First-principles data

With r²SCAN, we obtain for Zn4MgSr5 [P4/mmm] an unscreened free-electron (Drude) plasma energy of 4.42 eV, a minimum Drude plasma frequency over polarization directions of 4.31 eV, a lowest plasmon frequency of 9.30 eV, a plasmonic figure of merit −ε′/ε″ at 633 nm of 0.56, an opaque-surface solar absorptance α_sol of 32 % and a T_lum (film thickness 10 nm) of 39 %.
With r²SCAN, we obtain for Pt4ScLa2Si3 [P-4m2] an absorption cross section per unit volume of a small sphere in water from 400 to 700 nm of 17 μm²/μm³ and an absorption cross section per unit volume of a small sphere in water from 700 to 1350 nm of 9.1 μm²/μm³.
With r2SCAN+rVV10, we obtain for Pd3Ni3V2 [Fmmm] (in the V2Pd3Au3 lattice) (remark: doubtful) a calculated bandgap energy of 0.00 eV.
With r2SCAN+U shifted to the HSE06 gap, we obtain for vanadium dioxide [P-1] a calculated E_onset − E_g of 0.08 eV, an optical absorption edge at 10 μm⁻¹ (direct transitions only) of 2.74 eV, a direct optical absorption coefficient α at λ = 589 nm of 0.00 per μm and an ideal solar cell efficiency for a 0.5 μm thick absorber with direct absorption only of 12.3 %.
With r²SCAN, we obtain for Ta substituting for Sn in Hf2SnGeO8 [Pm] (1 in 4) a total magnetic moment per cell of 0.926 μ_B and a largest single-site spin moment (m_max) of 0.362 μ_B.
Calculations on P substituting for B in LaRu2In2B [P4/mmm] (1 in 4) with MS0 yield a D(E) averaged from about 0.4 eV below to about 0.4 eV above E_F of 0.436 states/eV per atom.
Calculations on the (110) surface of Ni3Al7 [Im-3m] (ending in Al over Ni) with r²SCAN yield a workfunction of 4.34 eV.
With r2SCAN and HSE06, we obtain for IrSnSrO6 [P-31c] an optical dielectric constant of 4.86, a vibrational part of the static dielectric constant of 8.72, an optical index n of 2.20, a birefringence of 0.467, an optical reflectivity at photon energies below E_g of 0.141 and an electronic polarizability volume of 17.5 Å³ per formula unit.
Calculations on Ti2Te [P6_3/mmc] with PBEsol+DMFT yield a max. long-lived d moment (PM state) of 0.152 μ_B, a largest equal-time local magnetic moment of any d shell of 1.671 μ_B and a m*/m_band of 1.232.
Calculations on H in an interstitial position (H_i) in tetragonal beta-bismuth(III) oxide (at the chemical potential limit most favorable to the defect) with r2SCAN with HSE06 band edges yield a formation energy at the VBM for charge state +1 of -1.79 eV, a formation energy at the VBM for charge state 0 of 0.88 eV and a formation energy at the VBM for charge state -1 of 4.02 eV.
With r2SCAN+rVV10 with HSE06 band edges, we obtain for orthorhombic CrB(010) on monoclinic Gd3BiO3(100) (remark: this method failed a lab check: a barrier's change between two metals on one substrate; 4f levels left out) an n-type barrier height of 0.79 eV and a p-type barrier height of -0.17 eV.
Calculations on D022 vanadium trialuminide (T = 300 K) with r²SCAN yield a frequency below which phonons contribute 50% of κ_L of 216 1/cm and a frequency below which phonons contribute 90% of κ_L of 312 1/cm.
Calculations on CoCrV2 [P4/mmm] with r²SCAN yield an absorption cross section per unit volume of a small sphere in water from 400 to 700 nm of 7.3 μm²/μm³ and an absorption cross section per unit volume of a small sphere in water from 700 to 1350 nm of 4.0 μm²/μm³.
With r2SCAN with spin–orbit coupling, we obtain for C2S [C2] a magnitude of the valence-band spin splitting of 2 meV and a conduction-band spin splitting Δ_c of 0.00 meV.
With evGW0@PBEsol, we obtain for Si2N2O [Cmc21] (-1.6% biaxial strain in the (100) plane) a calculated E_g^dir of 7.428 eV.
With r2SCAN+rVV10, we obtain for C22H28CuN2O10 [P-1] an abs(C_Q) for Cu of 72.1 MHz and a highest nuclear quadrupole resonance frequency of copper of 37.0 MHz.
With r2SCAN+rVV10, we obtain for BiRuTaO7 [C2] a magnetic moment of 0.00 Bohr magnetons per atom.
Calculations on CoAuCuIn3 [P-3m1] with MACE-MPA-0 (machine-learned potential) yield a lowest optical-branch frequency at the BZ center (negative for an imaginary mode) of 36.61 1/cm.
Calculations on BiYO3 [R-3] with r²SCAN yield an electron DOS mass m_de of 0.92 m_0, a CB effective density of states at room temperature of 2.2e+19 per cm³, an energy distance from the lowest conduction band to the next of 1.80 eV, a hole effective mass of 2.8 m_0, a hole DOS effective mass of 4.1 m_0 and an effective density of states in the valence band at room temperature of 2.1e+20 per cm³.
Calculations on In6CuBa [P4/mmm] with r²SCAN yield a R at λ = 450 nm of 65 %, a R at λ = 550 nm of 62 %, a R at λ = 633 nm of 63 % and a R at λ = 650 nm of 62 %.
With r²SCAN, we obtain for a dilute Au solute in ZrGe2 [Cmcm] (remark: it replaces Ge) a solution energy E_sol at solute saturation of -0.07 eV and a solute-induced volume change of -0.2 Å³ per solute atom.
Calculations on PaTe2I2 [C2/m] with r2SCAN+rVV10 yield a Fermi-level DOS including spin-orbit effects of 0.27 per eV per atom.
Calculations on the CoAsO4(110) surface [Imma] (10.0 Å slab) with r²SCAN yield a surface energy σ of 1.09 J m⁻².
With optB86b-vdW+SOC, we obtain for PuIn2 [Fd-3m] a calculated bandgap energy of 0.00 eV.
Calculations on CrPdTe6 [P-1] with r2SCAN+rVV10 yield an abs(C_Q) for Cr of 8.22 MHz and a highest nuclear quadrupole resonance frequency of chromium of 4.35 MHz.
Calculations on an Ag vacancy defect (Vac_Ag) in silver tetrafluoroaurate [I4/mcm] with r2SCAN with HSE06 band edges (remark: further charges may be stable) yield a (0/-) level relative to the valence band maximum of 0.68 eV and a (0/-) level's depth below the conduction band minimum of 1.98 eV.
With HSE12s, we obtain for GaAlNp [P6/mmm] (superlattice, 2/2 stacking) a D(E) averaged from about 0.4 eV below to about 0.4 eV above E_F of 0.573 states/eV per atom, a near-E_F spin polarization of 23.14 % and a largest single-site spin moment (m_max) of 3.768 μ_B.
Calculations on GaRu5Zr2Si2 [P4/mbm] with r²SCAN yield a number of 4d electrons per zirconium atom in filled states of 2.8, a zirconium 4d band centre (filled states only, Fermi level at zero) of -2.62 eV, a number of 4d electrons per ruthenium atom in filled states of 7.5, a ruthenium 4d band centre (filled states only, Fermi level at zero) of -2.60 eV, a number of 4s electrons per gallium atom in filled states of 1.1 and a gallium 4s band centre (filled states only, Fermi level at zero) of -7.06 eV.
Calculations on La7Br12Cl [R-3] with r2SCAN+rVV10 yield an average atomic basin volume of lanthanum from Bader analysis of 24.4 Å3, an average atomic basin volume of bromine from Bader analysis of 38.1 Å3 and an average atomic basin volume of chlorine from Bader analysis of 23.8 Å3.
With r²SCAN, we obtain for AlPtPdSc [F-43m] a bulk elastic modulus of 158 GPa.
Calculations on Ti5Al [P-6m2] (at p = 10 GPa) with EAM (force field) yield a lowest optical-branch frequency at the BZ center (negative for an imaginary mode) of 63.90 1/cm.
Calculations on CdZnS2 [I-42d] with r²SCAN yield a lattice parameter a of 5.661 Å, a lattice parameter c of 11.12 Å, a ρ_calc of 4.511 g cm⁻³, an average nearest-neighbor distance of 2.391 Å and a mean Cd–neighbor distance (4 nearest neighbors) of 2.540 Å.